{"compound": "monoclinic CsKWO2F4", "space_group": "Cm, no. 8", "method": "HSE06", "remark": "doubtful: it includes the strain energy of another functional's geometry", "mixing energy relative to Cs2WO2F4 and K2WO2F4 in the C2/m structure [meV atom⁻¹]": 6.536}